Calculated properties

NbNi3 in Pmmn by PET-OMAD-S (machine-learned potential) -> cell volume V 95.23 Å³, number of formula units Z 2
BaLa5Zn4 in P4/mmm, tetragonal by r2SCAN meta-GGA -> cell volume V 309.5 Å³, number of atoms in the cell 10
LaHf4Mo2 in Pm, monoclinic by r2SCAN meta-GGA -> cell volume V 1601 Å³, number of atoms in the cell 70
Co7Pt in Immm, orthorhombic by EAM (force field) -> cell volume V (16 atoms) 183.4 Å³
MoTi3CN in Amm2, orthorhombic by HISS -> cell volume V (Z = 2) 146.3 Å³
NbWCN in I4_1md, tetragonal by PET-OMat-S (machine-learned potential) -> cell volume V 176.0 Å³, number of atoms in the cell 16
CsYbSe2 in P6_3/mmc, hexagonal by HSE06 hybrid DFT -> cell volume V (Z = 2) 250.3 Å³
HfTi5N6 in C2/m by GFN1-xTB (tight binding) -> cell volume V 222.7 Å³, number of formula units Z 2, volume per atom 9.281 Å³
K2TeI6 in Fm-3m, cubic by PET-MAD-S 1.6 (machine-learned potential) -> cell volume V (Z = 4) 1574 Å³, volume per atom 43.73 Å³
NbZrN2 in P-6m2 by DFT (PBE) -> cell volume V (Z = 1) 45.99 Å³
C7H19Cl2N3OPtS in Cc by r²SCAN+rVV10 -> cell volume V (136 atoms) 1435 Å³
calcite-type CdCO3 by LAK -> cell volume V (hexagonal axes, 30 atoms) 353.4 Å³